Computed values

compound, space group, theory, result
GeInNaO4, Pnma, r2SCAN+rVV10, unit cell volume 352.2 Å³; number of formula units Z 4
AsAuP, P3m1, HSE, unit cell volume (Z = 1) 53.22 Å³; volume per atom 17.74 Å³
GaK2Li3O4, Ibam, r²SCAN, unit cell volume 505.2 Å³; number of atoms in the cell 40
B2MoNi2Ti, Pmn21, r²SCAN, unit cell volume (12 atoms) 122.5 Å³
BiLiSr, P-6m2, GGA-PBEsol, unit cell volume (3 atoms) 88.33 Å³; volume per atom 29.44 Å³
C2CrHf4Te, P-6m2, GGA-PBEsol, unit cell volume (8 atoms) 130.2 Å³; volume per atom 16.28 Å³
MoNi, P4/mmm, PET-OMat-S (machine-learned potential), unit cell volume (Z = 1) 26.24 Å³
GaNbTe2Ti4, C2/m, r²SCAN, unit cell volume 562.9 Å³; number of atoms in the cell 32